crystal, space group, case, theory, result
ErSeO3Cl, Pnma, T/K = 300, r2SCAN meta-GGA, median speed of heat-carrying phonons along the lowest-κ direction 1.5 km/s; median lifetime of heat-carrying phonons along the direction of lowest thermal conductivity 9.9 ps
magnesium cobalt manganese oxide (MgCo3MnO8), C2, T/K = 600, r2SCAN+U, median speed of heat-carrying phonons along the lowest-κ direction 2.4 km/s; median lifetime of heat-carrying phonons along the direction of lowest thermal conductivity 5.2 ps
CaSb2Te4, R-3m, T/K = 300, r2SCAN+rVV10, median vg of heat-carrying phonons along the κ_max direction 1.2 km/s; median lifetime of heat-carrying phonons along the direction of highest thermal conductivity 12 ps
AgRuS2O8, C2/m, T/K = 300, r2SCAN meta-GGA, median speed of heat-carrying phonons along the lowest-κ direction 1.3 km/s
4H-tin(IV) selenide, -, T/K = 600, r2SCAN+rVV10, median vg of heat-carrying phonons along the κ_max direction 2.0 km/s; median lifetime of heat-carrying phonons along the direction of highest thermal conductivity 4.8 ps
I-Cu2MoS4, I-42m, at 600 K, r2SCAN+rVV10, median vg of heat-carrying phonons along the κ_max direction 2.1 km/s; median lifetime of heat-carrying phonons along the direction of highest thermal conductivity 6.1 ps
Ca4HoO10B3, Cm, T/K = 300, r2SCAN meta-GGA, median group speed of heat-conducting phonon modes 2.7 km/s
RbBS3, P21/c, at 300 K, r2SCAN meta-GGA, median vg of heat-carrying phonons along the κ_max direction 1.8 km/s; median lifetime of heat-carrying phonons along the direction of highest thermal conductivity 1.9 ps
Mg2SeBr2, R-3m, T/K = 300, r2SCAN+rVV10, median speed of heat-carrying phonons along the lowest-κ direction 1.4 km/s; median lifetime of heat-carrying phonons along the direction of lowest thermal conductivity 29 ps